We ran HSE06 hybrid DFT on Zr2NiAu (space group Pmc21, orthorhombic) and found that its unit cell volume is 147.8 Å³ and its number of atoms in the cell is 8.

When GdSnTaO6 (space group P21/c, monoclinic) is calculated with r2SCAN meta-GGA, the unit cell volume (36 atoms) is 452.9 Å³.

When CsYSSe (space group R3m) is calculated with BLYP, the cell volume (hexagonal axes, 12 atoms) is 396.4 Å³ and the volume per atom is 33.03 Å³.

When SrMgRhSn2 (space group P4/nmm) is calculated with r2SCAN meta-GGA, the conventional cell volume (Z = 2) is 248.7 Å³.

When Zn3Si2GeP6 (space group C2, monoclinic) is calculated with MACE-MPA-0 (machine-learned potential), the unit-cell volume is 478.6 Å³ and the number of formula units Z is 2.

When Ga7SbAs8 (space group Pm, monoclinic) is calculated with r2SCAN meta-GGA, the volume of the conventional unit cell is 383.8 Å³, the number of formula units Z is 1 and the volume per atom is 23.99 Å³.

We ran r2SCAN meta-GGA on BaPb2Ta2O8 (space group R3m, rhombohedral) and found that its volume of the conventional unit cell (hexagonal axes) is 666.1 Å³ and its number of atoms in the cell is 39.

We ran r2SCAN meta-GGA on Tm2AlSi2 (space group Immm) and found that its conventional cell volume is 193.8 Å³ and its number of formula units Z is 2.

When Pt2Co2SiGe3 (space group Pm) is calculated with GGA-PBE, the cell volume V is 118.0 Å³, the number of formula units Z is 1 and the volume per atom is 14.75 Å³.

We ran PBE0 on CsHfF5 (space group Amm2, orthorhombic) and found that its unit cell volume (Z = 2) is 345.4 Å³ and its volume per atom is 24.67 Å³.

When RbCdCl2Br (space group P4/mmm, tetragonal) is calculated with HSE06 hybrid DFT, the unit cell volume (5 atoms) is 152.1 Å³.

When calcite-type iron borate is calculated with rev-vdW-DF2, the volume of the unit cell (hexagonal axes, 30 atoms) is 269.1 Å³.